Simulation summary

Crystal; Space group; Method; Remark; Result
antifluorite Na₂O; -; PBE+D3(BJ); -; volume of the conventional unit cell (12 atoms) 165.4 Å³
WSeO₆; #51; MACE-MPA-0 (machine-learned potential); doubtful: it relaxed to a cell whose proportions differ from the given one's by over 8%; cell volume (16 atoms) 225.0 Å³
ordered Hf₀.₅Zr₀.₅O₂; #18; PBEsol; -; unit cell volume (12 atoms) 145.4 Å³
Ir₂Si; #225; MACE-MPA-0 (machine-learned potential); -; "unit cell volume 180.8 Å³; number of atoms in the cell 12; volume per atom 15.07 Å³"
V₂SSe₂Te; #156; rVV10; -; unit-cell volume (6 atoms) 129.6 Å³
Pb₄SSe₃; #123; LDA; -; "volume of the conventional unit cell 211.1 Å³; number of formula units Z 1"
B2 AuZn; #221; PBE; -; unit cell volume (2 atoms) 32.37 Å³
ZnVF₆; #2; r²SCAN+U; -; conventional cell volume (Z = 1) 98.48 Å³
Ga₅AlN₆; #157; PET-OMAD-S+D3(BJ) (machine-learned potential); -; cell volume V (12 atoms) 132.4 Å³
chalcopyrite ZnSiAs2; I-42d; LDA; -; unit cell volume (16 atoms) 332.0 Å³
ordered Ge₀.₇₅Si₀.₂₅O₂; #145; r2SCAN; -; "volume of the conventional unit cell 479.9 Å³; number of atoms in the cell 36"
Cu₄Cd₂TiSnSe₄Te₄; #38; PBEsol; -; "volume of the conventional unit cell 830.9 Å³; number of formula units Z 2"
InGaSe₂; #160; revPBE+D3(BJ); -; "cell volume (hexagonal axes) 312.1 Å³; number of formula units Z 3; volume per atom 26.01 Å³"
BaFeO₂; #63; r²SCAN+U; -; unit cell volume (Z = 4) 276.2 Å³
Ba3SiO; Pm-3m; r2SCAN; -; volume of the unit cell (Z = 1) 154.0 Å³
ReSTe; P63mc; PBE+D3(BJ); -; cell volume (Z = 2) 118.9 Å³
Lu2Mg3Sn3; P4/mmm; r2SCAN; -; "volume of the unit cell 206.4 Å³; number of atoms in the cell 8"
Hf₃Mo₂Ga₃; #193; LDA; -; "unit cell volume 267.4 Å³; number of atoms in the cell 16"
ordered Sb₀.₅P₁.₅Al; #156; PBE; -; "conventional cell volume 144.5 Å³; number of atoms in the cell 6; volume per atom 24.09 Å³"
TlMoReO₇; #36; r²SCAN+U+rVV10; -; volume of the unit cell (Z = 4) 582.8 Å³
GaPuCl₅; #15; r²SCAN+rVV10; -; unit-cell volume (Z = 4) 847.8 Å³
Cu₂B₂SSe₃; #5; optPBE-vdW; -; "volume of the unit cell 268.9 Å³; number of atoms in the cell 16"
Sm₄Fe₃PdO₁₂; #2; r2SCAN; -; unit cell volume (40 atoms) 473.2 Å³
C₄H₄Cl₂HgN₂O; #14; HSE06+D3; -; unit cell volume (56 atoms) 770.8 Å³